Computed values

r2SCAN gives the (110) surface of Ti3Pt4Bi2Sb2 [I-42m] (ending in Pt over Ti2Bi2, from the bulk band edges) a surface ionization energy of 4.39 eV.

r²SCAN+rVV10 gives Ba₃Ge₂Bi₂ [#71] a quadrupole coupling size (Bi) of 547 MHz and a highest NQR line (Bi) of 88.6 MHz.

r2SCAN predicts that La₄Cu₆MgS₁₀ [#2] has a static permittivity of 18.3.

r²SCAN+U predicts that Ra₃TiTa₂O₉ [#2] has a field gradient Vzz (Ti) of 4.73 ×10²¹ V/m², a field gradient's asymmetry (Ti) of 0.66, a quadrupole coupling size (Ti) of 28.3 MHz, a highest NQR line (Ti) of 5.78 MHz, a field gradient Vzz (Ta) of 2.68 ×10²¹ V/m² and a field gradient's asymmetry (Ta) of 0.45.

r²SCAN+rVV10 gives Pm-3m RuAl(110) on Fd-3m MgAl2O4(110) a shortest distance across of 1.86 Å and an interface dipole of 0.83 eV.

r2SCAN gives Zr2Pd3Cu2 [C2/m] an absorption of a small sphere in water (400 to 700 nm) of 11 μm²/μm³ and an absorption of a small sphere in water (700 to 1350 nm) of 4.3 μm²/μm³.

r2SCAN gives TiVW14 [Cmmm] an absorption of a small sphere in water (400 to 700 nm) of 11 μm²/μm³ and an absorption of a small sphere in water (700 to 1350 nm) of 4.2 μm²/μm³.

PET-OMAD-S+D3(BJ) (machine-learned potential) predicts that Zn2Cd3SSe4 [Imm2] has a lowest optical phonon at the zone centre (negative if imaginary) of 33.89 cm⁻¹.